Within r2SCAN+rVV10, Ba7SbSe5 (space group Cmcm, No. 63) is found to have a magnetic moment of 0.1 μB/atom.

Within r2SCAN+rVV10, diindium pentatelluride (In2Te5) (space group C2/m, No. 12) is found to have an elastic constant C46 of -3.2 GPa.

ordered Hf0.5Ti0.5O2 (space group I41md, No. 109) was studied in DFT-r2SCAN (remark: signs depend on the cell's orientation), where its second harmonic generation (SHG) coefficient d33 equals 2.72 pm/V and its second harmonic generation (SHG) coefficient d31 equals -0.31 pm/V.

Positive charge carriers (holes) in BaGeZn (space group P63/mmc, No. 194) was studied in r2SCAN+SOC (remark: The undoped crystal's own electrons and holes change the coefficient by 10 μV/K or more up to 10²¹ per cm³ at 300 K, up to 10²¹ at 600 K and up to 10²¹ at 900 K, and the second set's often at heavier doping and lower temperature too. Those values, of which some even have their sign reversed, hang on the overlap, and on giving electrons and holes the same relaxation time. r2SCAN can close a real gap. HSE06 gives these bands no gap), where its Seebeck coefficient S at T = 600 K and doping concentration 1e+21 cm⁻³ equals 15 μV K⁻¹.

Within DFT-r2SCAN, CTeTi3 (space group Cmcm, No. 63) is found to have a modulus of elasticity in shear of 71.4 GPa, a tensile modulus of 182 GPa, a Poisson's coefficient ν of 0.28, a density ρ of 6.13 g/cc, a bulk modulus of elasticity of 130 GPa and an elastic anisotropy index Aᵁ of 0.68.

stannite Cu2HgSe4Sn was studied in DFT-r2SCAN, where its orientation-averaged linear CTE (1000 K) equals 10.4 10⁻⁶/K and its orientation-averaged linear CTE (1300 K) equals 10.5 10⁻⁶/K.

Br6PbRb2Tl2 (space group C2/m, No. 12) was studied in r2SCAN+rVV10, where its splitting of the top two valence bands equals 0.28 eV.

NaO4PdSn (space group Imma, No. 74) was studied in DFT-r2SCAN, where its energy above hull (E_hull) equals 83 meV per atom, its cohesive energy per atom equals 4.18 eV per atom, its density ρ equals 5.63 g/cc and its energy of formation including the spin-orbit interaction equals -1.349 eV per atom.